{"formula": "SrLaCuSe3", "sg": "Pnma", "xc": "r2SCAN+rVV10", "energy above the convex hull [meV atom⁻¹]": 12, "E_coh [eV per atom]": 4.90, "ρ [g/cm^3]": 5.86}
{"formula": "CoHfNaS3", "sg": "P21/m", "xc": "r2SCAN", "energy above the convex hull [meV atom⁻¹]": 30, "E_coh [eV per atom]": 4.87, "ρ [g/cm^3]": 5.04, "formation energy with SOC [eV per atom]": -1.365}